DFT results

compound  space group  system  method  frequency below which heat is carried (50%) [cm-1]  frequency below which heat is carried (90%) [cm-1]
iron metagermanate clinopyroxene  -  at 600 K  r²SCAN+U  65  193
barium metatantalate (BaTa2O6)  P-31m, No. 162  at 600 K  r²SCAN  60  243
Ba2InTiS5  Cmc21, No. 36  at 600 K  r²SCAN+rVV10  38  130
CaMgIn4S8  R3m, No. 160  at 300 K  r²SCAN  29  105
Sr4PdO6  R-3c  at 600 K  r²SCAN  66  205
EuMoO4F  P21/c  at 300 K  r²SCAN  43  217
Zn2Sc2O5  R3m, No. 160  at 600 K  r²SCAN  81  242
alpha-Ta2C  P-3m1  at 600 K  r²SCAN  128  173
normal spinel magnesium gallate  -  at 600 K  r²SCAN  64  164
InAl2Sb3  Cc  at 600 K  r²SCAN+rVV10  30  81
In3TeSe3  R-3, No. 148  at 300 K  r²SCAN+rVV10  24  61
La3Y2Ga3O12  Ia-3d, No. 230  at 600 K  r²SCAN  43  131
orthorhombic gadolinium pyrosilicate  Pnma, No. 62  at 600 K  r²SCAN  52  141
Cu2ZnO4  I41/a, No. 88  at 300 K  r²SCAN  63  186
barium aluminum tantalate (Ba2AlTaO6)  Fm-3m, No. 225  at 300 K  r²SCAN  73  299
vanadium monosulfide (VS)  P63/mmc, No. 194  at 300 K  r²SCAN  87  186
CsRbCa2Bi2  P4mm, No. 99  at 600 K  r²SCAN+rVV10  29  171
α-Sr3(PO4)2  R-3m  at 300 K  r²SCAN  81  212
Mg3Mn2O8  Cmce, No. 64  at 300 K  r²SCAN+U  83  194
Ag2SiO3  P212121  at 300 K  r²SCAN  42  424
Sr2FeH6  Fm-3m, No. 225  at 300 K  r²SCAN  84  144
AgVAsO6  C2/c, No. 15  at 300 K  r²SCAN  64  174
strontium indium sulfide (SrIn2S4)  Cccm, No. 66  at 600 K  r²SCAN+rVV10  35  123
HfO2  Pca21  at 300 K  r²SCAN  69  227
RbSmS2  R-3m  at 600 K  r²SCAN+rVV10  53  108
MgNb2S4  Pnnm  at 600 K  r²SCAN  97  164